Computed values

Crystal  Space group  Functional  Remark  Result
CaAgF3  R-3  r2SCAN+rVV10  -  total magnetic moment 0.00 μB/formula unit
V7O15  P-1  r2SCAN+U  the magnetic order is undecided  net moment 3.00 μB/formula unit
SnNb2F11  No. 72  r2SCAN  -  net moment 1.00 μB/formula unit
TcIBr3  No. 9  r2SCAN+rVV10  -  net magnetic moment 0.00 μB/formula unit
BaAg2CrS4  No. 121  r2SCAN  -  magnetic moment 0.00 μB per formula unit
Rb2Au2Ga  No. 63  r2SCAN  -  net moment 0.00 μB/formula unit
SrLa3Cr4O12  No. 8  r2SCAN  -  total magnetization 0.00 μB per formula unit
Cd2Re2O7  Fd-3m  HSE03  other calculations of this phase find no net moment  total magnetic moment per formula unit 4.00 μB
NiHfBr6  No. 163  r2SCAN+rVV10  -  magnetic moment per formula unit 0.00 μB
hexagonal MnFeP  No. 189  r2SCAN  -  total spin moment 4.51 μB/formula unit
BaCu2Sb2  No. 129  r2SCAN  -  total magnetization 0.00 μB per formula unit
HfW3O8  No. 156  r2SCAN  -  total spin moment 0.00 μB per formula unit
Mn2AsTe  No. 187  r2SCAN  -  total magnetization 0.00 μB per formula unit
CaFe2(CO3)4  R-3  r2SCAN+U  -  magnetic moment 0.00 μB per formula unit
MnNi  No. 123  r2SCANh  -  magnetic moment per formula unit 5.0 μB
ZnZr4N3  No. 194  r2SCAN  -  total spin moment per formula unit 0.00 μB
LaScSi3  No. 63  r2SCAN  -  net magnetic moment 0.00 μB/formula unit
Ca2CrTiO6  No. 14  r2SCAN+U  -  net magnetic moment 2.0 μB per formula unit
CaTaRh2  No. 123  r2SCAN  -  total spin moment 0.00 μB per formula unit
LuScAs2  No. 186  r2SCAN  -  total spin moment per formula unit 0.00 μB
SrRuTeO6  No. 149  SCAN  other calculations of this phase find no net moment  total spin moment 2.00 μB/formula unit
BiFeO3  R3c  PBE+U  not the ground state  total magnetic moment per formula unit 5.0 μB
Eu2PdCuP2  No. 187  r2SCAN  another spin order may be lower  magnetic moment 13.52 μB/formula unit
Sr5In  No. 14  r2SCAN  -  total magnetization 0.82 μB per formula unit
In4Se3S  No. 186  r2SCAN  -  magnetic moment 0.00 μB/formula unit
HfNF  No. 11  r2SCAN+rVV10  -  net magnetic moment 0.00 μB per formula unit
KRbCo2F6  No. 225  PBE  -  total magnetization 0.00 μB per formula unit
NaFeF6  No. 148  r2SCAN  -  net magnetic moment 3.00 μB per formula unit
CsCu3Zn2V2O10Cl  No. 5  r2SCAN+U  -  magnetic moment 0.00 μB/formula unit
lithium disilicate  No. 37  r2SCAN+U+rVV10  -  total magnetic moment 0.00 μB per formula unit
Co2S2BrCl  No. 25  r2SCAN+rVV10  -  magnetic moment 0.00 μB per formula unit
CeRh  Pm-3m  PBE  -  magnetic moment per formula unit 0.55 μB